ScMnC2 in P63/mmc; r²SCAN + spin-orbit coupling; magnetocrystalline anisotropy energy per unit volume -1.35 MJ/m³; MAE -0.36 meV per magnetic atom
C20H28MnNa2O26 in C2/m; r²SCAN + spin-orbit coupling; magnetocrystalline anisotropy energy per unit volume 0.0019 MJ/m³; MAE 0.0084 meV per magnetic atom; spin magnetization 0.08 T
SrCoRhO6 in P1; r²SCAN + spin-orbit coupling; magnetocrystalline anisotropy energy per unit volume 2.41 MJ/m³; MAE 0.88 meV per magnetic atom
Mn4CoPt15 in P4/mmm; r²SCAN + spin-orbit coupling; magnetocrystalline anisotropy energy per unit volume 0.60 MJ/m³; MAE 0.22 meV per magnetic atom; anisotropy field B_a 1.8 T; κ (magnetic hardness) 1.01; upper limit of the energy product 147 kJ/m³; spin magnetization 0.86 T
MnS2O6F2 in P-3; r²SCAN + spin-orbit coupling; magnetocrystalline anisotropy energy per unit volume 0.028 MJ/m³; MAE 0.026 meV per magnetic atom
Fr2SbF8 in C2/m; r²SCAN + spin-orbit coupling; magnetocrystalline anisotropy energy per unit volume 0.061 MJ/m³; MAE 0.052 meV per magnetic atom
CrPd14As in Amm2; r²SCAN + spin-orbit coupling; magnetocrystalline anisotropy energy per unit volume 0.13 MJ/m³; spin magnetization 0.12 T
BaMnRuO6 in P312; r²SCAN + spin-orbit coupling; magnetocrystalline anisotropy energy per unit volume 0.50 MJ/m³; MAE 0.20 meV per magnetic atom; spin magnetization 0.09 T
TaV2Au2 in I4/mmm; r²SCAN + spin-orbit coupling; magnetocrystalline anisotropy energy per unit volume 1.81 MJ/m³; MAE 0.46 meV per magnetic atom
Rb2KSnF8 in P2/m; r²SCAN + spin-orbit coupling; magnetocrystalline anisotropy energy per unit volume 0.011 MJ/m³; MAE 0.0079 meV per magnetic atom
FeCrO3 in R-3; r²SCAN + spin-orbit coupling; magnetocrystalline anisotropy energy per unit volume -0.55 MJ/m³; MAE -0.086 meV per magnetic atom; spin magnetization 0.47 T
Sc6MnRh5 in Immm; r²SCAN + spin-orbit coupling; magnetocrystalline anisotropy energy per unit volume 0.045 MJ/m³; MAE 0.057 meV per magnetic atom; anisotropy field B_a 0.48 T; κ (magnetic hardness) 1.01; upper limit of the energy product 11 kJ/m³; spin magnetization 0.23 T
Li3FeO4 in P2/c; r²SCAN + spin-orbit coupling; magnetocrystalline anisotropy energy per unit volume 0.039 MJ/m³; MAE 0.016 meV per magnetic atom
Tl3Mn2GeCl9 in P-3m1; r²SCAN + spin-orbit coupling; magnetocrystalline anisotropy energy per unit volume -0.0076 MJ/m³; MAE -0.0091 meV per magnetic atom
Ac2MnSnO6 in C2/m; r²SCAN + spin-orbit coupling; magnetocrystalline anisotropy energy per unit volume 0.024 MJ/m³; MAE 0.021 meV per magnetic atom
ScHfCo2 in P4/mmm; r²SCAN + spin-orbit coupling; magnetocrystalline anisotropy energy per unit volume 0.56 MJ/m³; MAE 0.11 meV per magnetic atom; anisotropy field B_a 6.6 T; κ (magnetic hardness) 3.90; upper limit of the energy product 9 kJ/m³; spin magnetization 0.22 T
NbFe5Al4 in P4/mmm; r²SCAN + spin-orbit coupling; magnetocrystalline anisotropy energy per unit volume 0.66 MJ/m³; MAE 0.11 meV per magnetic atom
MgMn2(BO3)2 in R-3; r²SCAN + spin-orbit coupling; magnetocrystalline anisotropy energy per unit volume 0.20 MJ/m³; MAE 0.066 meV per magnetic atom
Cr5Al in Cmmm; r²SCAN + spin-orbit coupling; magnetocrystalline anisotropy energy per unit volume 0.012 MJ/m³; MAE 0.0012 meV per magnetic atom; anisotropy field B_a 0.067 T; κ (magnetic hardness) 0.28; upper limit of the energy product 20 kJ/m³; spin magnetization 0.44 T
ScMn3C in Pm-3m; r²SCAN + spin-orbit coupling; magnetocrystalline anisotropy energy per unit volume -0.78 MJ/m³; MAE -0.11 meV per magnetic atom
VSe2 in R3m; r²SCAN + spin-orbit coupling; magnetocrystalline anisotropy energy per unit volume -0.95 MJ/m³; MAE -0.36 meV per magnetic atom
CsYMnSe3 in Cmcm; r²SCAN + spin-orbit coupling; magnetocrystalline anisotropy energy per unit volume 0.13 MJ/m³; MAE 0.14 meV per magnetic atom
La2CoCu in P4/mmm; r²SCAN + spin-orbit coupling; magnetocrystalline anisotropy energy per unit volume -0.19 MJ/m³; MAE -0.11 meV per magnetic atom